Calculated properties

| formula | symmetry | system | theory | result |
|---|---|---|---|---|
| spinel CdIn2O4 | Fd-3m | +1% biaxial strain in the (110) plane | r2SCAN | minimum optical phonon frequency ω_min at the Γ point (imaginary modes negative) 84.37 cm-1; mean high-frequency relative permittivity 4.411; long-wavelength index of refraction (isotropic average) 2.100 |
| trigonal Hg2SeTe | P3m1 | - | r2SCAN | minimum optical phonon frequency ω_min at the Γ point (imaginary modes negative) 15.68 cm-1 |
| tetragonal AuRh2Zr | P4/mmm | - | HSE12s | minimum optical phonon frequency ω_min at the Γ point (imaginary modes negative) 119.2 cm-1 |
| tetragonal Mg2BC2 | I4/mmm | - | PET-OMat-S (machine-learned potential) | minimum optical phonon frequency ω_min at the Γ point (imaginary modes negative) 211.7 cm-1 |
| In5AlP4Sb2 | P3m1 | -1.5% uniaxial strain along [1-100] | SevenNet-l3i5 (machine-learned potential) | minimum optical phonon frequency ω_min at the Γ point (imaginary modes negative) 20.52 cm-1 |
| tetragonal Ag3Au | I4/mmm | biaxial ε∥ = -2%, (001) plane | PBEsol | minimum optical phonon frequency ω_min at the Γ point (imaginary modes negative) 96.37 cm-1 |
| trigonal Nb2SrBa3O9 | P-3m1 | biaxial ε∥ = -3%, (10-10) plane | SevenNet-0 (machine-learned potential) | minimum optical phonon frequency ω_min at the Γ point (imaginary modes negative) -101.7 cm-1 |
| Sn4CGe3 | Amm2 | - | PET-OMAD-S (machine-learned potential) | minimum optical phonon frequency ω_min at the Γ point (imaginary modes negative) 13.92 cm-1 |
| EuC2 | I4/mmm | +3% biaxial strain in the (001) plane | PBEsol | minimum optical phonon frequency ω_min at the Γ point (imaginary modes negative) 203.7 cm-1 |
| Ga2Al3N5 | I4/mmm | at 2 GPa | PBEsol | minimum optical phonon frequency ω_min at the Γ point (imaginary modes negative) 145.6 cm-1; Tr(κL)/3 at 300 K 25.29 W/m-K; lattice thermal conductivity perpendicular to the c axis at 300 K 27.74 W/m-K; isotopically pure lattice thermal conductivity κ_pure at 300 K, averaged over x, y and z 25.44 W/m-K |
| rhombohedral InScN2 | R3m | biaxial ε∥ = -0.5%, (0001) plane | PET-MAD-S 1.6+D3(BJ) (machine-learned potential) | minimum optical phonon frequency ω_min at the Γ point (imaginary modes negative) 103.7 cm-1; Tr(κL)/3 at 300 K 64.63 W/m-K; lattice thermal conductivity perpendicular to the c axis at 300 K 75.09 W/m-K; lattice contribution to the c-axis thermal conductivity at 300 K 43.71 W/m-K; isotopically pure lattice thermal conductivity κ_pure at 300 K, averaged over x, y and z 64.95 W/m-K |
| Ta3CuZn2 | P4/mmm | - | PBEsol | minimum optical phonon frequency ω_min at the Γ point (imaginary modes negative) 79.14 cm-1 |
| orthorhombic ZnCd2SeTe2 | Cmc21 | - | PBEsol | minimum optical phonon frequency ω_min at the Γ point (imaginary modes negative) 32.07 cm-1 |
| orthorhombic MgCuAg2 | Pmm2 | - | HSE06 | minimum optical phonon frequency ω_min at the Γ point (imaginary modes negative) 97.31 cm-1 |
| rhombohedral Mo2VZr2 | R-3m | lattice fixed to that of Ti2VMo2 | PBEsol | minimum optical phonon frequency ω_min at the Γ point (imaginary modes negative) 171.2 cm-1 |
| tetragonal HgW8 | I4/mmm | - | PET-MAD-S 1.6 (machine-learned potential) | minimum optical phonon frequency ω_min at the Γ point (imaginary modes negative) 67.85 cm-1 |
| tetragonal Ga3NSb2 | I-4m2 | - | LDA | minimum optical phonon frequency ω_min at the Γ point (imaginary modes negative) 34.16 cm-1 |
| FeCo2NiN | P4/mmm | on the lattice of FeCo2PdN | SevenNet-0 (machine-learned potential) | minimum optical phonon frequency ω_min at the Γ point (imaginary modes negative) 66.14 cm-1 |
| Ti3TaCo4Ga4 | Pmm2 | - | MACE-MPA-0 (machine-learned potential) | minimum optical phonon frequency ω_min at the Γ point (imaginary modes negative) 53.05 cm-1 |
| tetragonal BaNaSF | P4/nmm | - | r2SCAN | minimum optical phonon frequency ω_min at the Γ point (imaginary modes negative) 71.55 cm-1; mean high-frequency relative permittivity 3.445; long-wavelength index of refraction (isotropic average) 1.856; double refraction (ne − no) -0.065 |
| tetragonal NiIr5 | P4/mmm | biaxial ε∥ = +1%, (110) plane | HSE06 | minimum optical phonon frequency ω_min at the Γ point (imaginary modes negative) 75.58 cm-1 |
| tetragonal CuLiPd6Pt4 | I4/mmm | - | PBEsol | minimum optical phonon frequency ω_min at the Γ point (imaginary modes negative) 62.65 cm-1 |
| orthorhombic Cd5Se3Te2 | Imm2 | lattice fixed to that of Hg5Se3Te2 | Stillinger-Weber (force field) | minimum optical phonon frequency ω_min at the Γ point (imaginary modes negative) 51.78 cm-1 |
| orthorhombic Al4CO4 (aluminum tetraoxycarbide) | Cmc21 | uniaxial strain ∥ [001]: +2.25% | r2SCAN | minimum optical phonon frequency ω_min at the Γ point (imaginary modes negative) 159.4 cm-1 |